DFT results

r2SCAN gives Re2BeSi in No. 225 a conventional cell volume (16 atoms) of 195.4 Å³.

PET-OMAD-S (machine-learned potential) gives SnGe5N8 in No. 216 a conventional cell volume of 588.1 Å³ and a number of formula units Z of 4.

PET-OMAD-S (machine-learned potential) predicts that Cs2CuAlCl6 in No. 164 has a conventional cell volume (10 atoms) of 261.5 Å³.

WC gives LaO2 in No. 141 a conventional cell volume (12 atoms) of 247.3 Å³ and a volume per atom of 20.61 Å³.

r2SCAN gives Ba4SnS4F4 in No. 121 a conventional cell volume (Z = 2) of 655.5 Å³.

r2SCAN gives Na3Np2TaN6 in C2/m a conventional cell volume of 330.2 Å³ and a number of formula units Z of 2.

PET-OMat-S (machine-learned potential) predicts that BaSeS3 in No. 11 has a conventional cell volume (10 atoms) of 289.5 Å³.

r2SCAN+rVV10 gives CTe2 in R-3c a conventional cell volume (hexagonal axes) of 2433 Å³ and a number of formula units Z of 24.

CHGNet 0.3.0 (machine-learned potential) predicts that Ba2CeCu3O7 in Pmmm has a conventional cell volume (13 atoms) of 181.8 Å³.

HISS predicts that HfNb3C4 in No. 65 has a conventional cell volume of 180.1 Å³ and a number of atoms in the cell of 16.

r2SCAN gives Mn6C2N in No. 162 a conventional cell volume of 91.98 Å³ and a number of atoms in the cell of 9.

r2SCAN gives Mo2NiRh in No. 59 a conventional cell volume of 109.6 Å³ and a number of atoms in the cell of 8.